Simulation summary

Q: What does DFT (r2SCAN) give for Ni5Cu2Be5Zn2 (P4/mmm)?
A: The r2SCAN resistivity of a square wire of width 8 nm at room temperature is 19.1 micro-ohm cm.

Q: What does DFT (r2SCAN) give for Hf2N (Pnnm)?
A: The r2SCAN resistivity of a square wire of width 8 nm at room temperature is 24.5 micro-ohm cm.

Q: What does DFT (r2SCAN) give for LiCa2C12As (P-3m1)?
A: The r2SCAN resistivity of a square wire of width 8 nm at room temperature is 14.3 micro-ohm cm.